Crystal; Space group; Theory; Antiferromagnetic transition temperature [K]; Mean-field ordering temperature [K]; Paramagnetic Curie–Weiss temperature [K]; Spin wave (SW) bandwidth W_SW [meV]; Maximum spin wave speed c_max [km s⁻¹]
ScVO2Br2; Pmm2; r²SCAN+U+rVV10; 13; 56; -36; 19; 7.0